{"formula": "CaCuO6ScSr", "sg": "#216", "xc": "DFT-HSE06", "remark": "doubtful: it includes the strain energy of another functional's geometry", "energy relative to the composition-weighted average of Sr2ScCuO6 and Ca2ScCuO6 in their Fm-3m forms [meV/atom]": 3.299}